First-principles data

## Al₂In₃N₅ in Imm2, no. 44
r2SCAN results
conventional cell volume: 266.1 Å³
number of atoms in the cell: 20

## Hf₃TaC₄ in P4/mmm, no. 123
SCAN results
cell volume V (8 atoms): 95.20 Å³

## Mg₃La₂Cu in Pmm2, no. 25
PET-OMAD-S (machine-learned potential) results
conventional cell volume (Z = 1): 148.9 Å³
volume per atom: 24.82 Å³

## NbSe₂Cl₂ in P1̄, no. 2
rev-vdW-DF2 results
unit cell volume: 235.5 Å³
number of formula units Z: 2

## CaB₂Se₄ in Cccm, no. 66
HSE06 results
unit cell volume (Z = 4): 591.5 Å³

## AgCrVO₄ in Pnma, no. 62
r2SCAN+U results
unit cell volume (Z = 4): 292.3 Å³

## Pt2AgB in Cmmm
PET-MAD-S 1.6 (machine-learned potential) results
cell volume (8 atoms): 118.4 Å³

## Ba₃Sm₄O₉ in C2/m, no. 12
r2SCANh results
volume of the conventional unit cell: 555.8 Å³
number of atoms in the cell: 32
volume per atom: 17.37 Å³

## V3PbC in Cmcm
r2SCAN results
cell volume V (20 atoms): 286.8 Å³

## YVCo₃ in P4/nmm, no. 129
r2SCAN results
unit-cell volume (10 atoms): 154.5 Å³
volume per atom: 15.45 Å³

## Bi2Te3 in R-3m
LDA results
volume of the conventional unit cell (hexagonal axes): 497.4 Å³
number of atoms in the cell: 15

## Zr₂CoAl₈ in P4/mmm, no. 123
SCAN results
unit cell volume (11 atoms): 178.5 Å³